Calculated properties

strontium silver antimonide SrAg3Sb2 (C2/m)
functional: r2SCAN+rVV10
mean interband ε2 from 800 to 2500 nm: 10